Simulation summary

r2SCAN+rVV10 gives AgAtCl2 (space group C2/m) an energy above hull of 29 meV/atom, a density of 5.76 g/cm³ and a formation energy with spin-orbit coupling of -0.535 eV/atom.
r2SCAN+rVV10 predicts that CsLaGe2Br8 (space group P-1) has an energy above hull of 104 meV/atom, a cohesive energy of 3.40 eV/atom and a density of 3.94 g/cm³.
r2SCAN+rVV10 gives C12H11N3O3 (space group P-1) an energy above hull of 288 meV/atom, a cohesive energy of 5.02 eV/atom and a density of 1.47 g/cm³.
r2SCAN+rVV10 gives thallium bismuth uranium telluride (Tl3Bi2UTe6) (space group C2/m) an energy above hull of 11 meV/atom, a cohesive energy of 3.27 eV/atom, a density of 7.97 g/cm³ and a formation energy with spin-orbit coupling of -0.426 eV/atom.
r2SCAN+U gives PbCo2(AsO4)2 (space group R-3) an energy above hull of 12 meV/atom, a density of 6.24 g/cm³ and a formation energy with spin-orbit coupling of -1.432 eV/atom.
r2SCAN+rVV10 gives Na2SnBr6 (space group P-31m) an energy above hull of 8 meV/atom, a cohesive energy of 2.84 eV/atom, a density of 3.85 g/cm³ and a formation energy with spin-orbit coupling of -1.214 eV/atom.
r2SCAN+rVV10 predicts that C8H7CoN3O2S2 (space group P-1) has an energy above hull of 362 meV/atom, a cohesive energy of 4.83 eV/atom and a density of 1.85 g/cm³.
r2SCAN predicts that Li2SrIrF8 (space group P-1) has an energy above hull of 76 meV/atom, a cohesive energy of 4.38 eV/atom, a density of 4.53 g/cm³ and a formation energy with spin-orbit coupling of -2.798 eV/atom.
r2SCAN+U gives monoclinic perovskite BiMnO3 (space group C2/c) an energy above hull of 23 meV/atom, a density of 8.30 g/cm³ and a formation energy with spin-orbit coupling of -1.594 eV/atom. Experiment gives BiMnO3 (perovskite) a density of 8.43 g/cm³ (from unit-cell volume).
r2SCAN+rVV10 predicts that TlBaSCl (space group R3m) has an energy above hull of 80 meV/atom, a cohesive energy of 4.07 eV/atom, a density of 5.10 g/cm³ and a formation energy with spin-orbit coupling of -1.790 eV/atom.
r2SCAN+rVV10 predicts that C14H16N2O6Zn (space group P2_1/c) has an energy above hull of 144 meV/atom, a cohesive energy of 4.88 eV/atom and a density of 1.78 g/cm³.
r2SCAN+rVV10 predicts that calcium mercury chloride (CaHg2Cl6) (space group P-1) has an energy above hull of 30 meV/atom, a cohesive energy of 2.76 eV/atom, a density of 4.43 g/cm³ and a formation energy with spin-orbit coupling of -1.464 eV/atom.
r2SCAN+rVV10 predicts that cesium lithium vanadium sulfide (Cs2LiVS4) (space group Fddd) has an energy above hull of 19 meV/atom, a cohesive energy of 3.95 eV/atom and a density of 3.18 g/cm³.
r2SCAN+rVV10 gives C5H5BF4KNO (space group Pbcm) an energy above hull of 268 meV/atom, a cohesive energy of 4.92 eV/atom and a density of 1.84 g/cm³.
r2SCAN+rVV10 predicts that C4H8ClNO2S (space group P21/c) has an energy above hull of 199 meV/atom, a cohesive energy of 4.22 eV/atom and a density of 1.62 g/cm³.
r2SCAN predicts that Cs3SbF8 (space group P6_3mc) has an energy above hull of 0.0 meV/atom, a cohesive energy of 3.81 eV/atom, a density of 4.62 g/cm³ and a formation energy with spin-orbit coupling of -2.839 eV/atom.